First-principles data

Formula	Symmetry	System	Theory	Remark	Bulk modulus [GPa]	measured
Rb6Cu3MnTa2Se4S8	Fddd	-	r2SCAN	-	19	-
LaNi2Cu3	P6/mmm	-	r2SCAN	-	126	-
Sr$_{2}$Ir$_{2}$GaSn$_{3}$	Cm, no. 8	-	r2SCAN	-	68	-
Zn$_{4}$Te$_{3}$Se	I4mm, no. 107	-	r2SCAN+rVV10	-	23	-
rock-salt LaSb	Fm-3m	no spin	r2SCAN	-	56	LaSb (Fm-3m): bulk modulus 71.5 GPa
Hf$_{6}$In$_{2}$N	P-3m1, no. 164	-	r2SCAN	-	128	-
BaTe$_{2}$	I4/mcm, no. 140	-	r2SCAN+rVV10	-	33	-
In6GaAs7	R3	-	SevenNet-l3i5+D3(BJ) (machine-learned potential)	-	56	-
MnFeInGa	Pmmm, no. 47	-	SevenNet-l3i5 (machine-learned potential)	doubtful: it relaxed to a cell whose proportions differ from the given one's by over 8%	85	-
HoOH	F-43m	-	MACE-MPA-0 (machine-learned potential)	-	139	-
Ti$_{6}$Pd$_{5}$Au	Immm, no. 71	-	r2SCAN	-	163	-
CsCaAs	P4/nmm, no. 129	-	SevenNet-l3i5 (machine-learned potential)	-	10	-
Cd$_{5}$SeTe$_{4}$	I-4m2, no. 119	-	Stillinger-Weber (force field)	-	45	-
NaLa$_{2}$Rh$_{3}$PdGe$_{3}$	P-4m2, no. 115	-	r2SCAN	-	111	-
Cr3Si-type V$_{3}$As	-	-	r2SCAN	-	208	-
RaGaO$_{6}$I	P312, no. 149	-	PBEsol	-	92	-